HISS run on trigonal AlSiO3 in No. 162, (10-10) facet, 12.3-Å-thick slab finished: calculated band gap = 5.74 eV
DFT-HSE06 run on Pt4CuAgGa2 in Cmmm finished: calculated band gap = 0.00 eV
DFT-PBEsol run on tetragonal ordered Ga0.5Al0.5Sb in No. 115 finished: calculated band gap = 0.40 eV
AK13 run on 1T-SnSe2 in P-3m1, +1% uniaxial strain along [0001] finished: calculated band gap = 1.39 eV; vs measured: SnSe2 (P-3m1): band gap = 1.03 eV (n-type)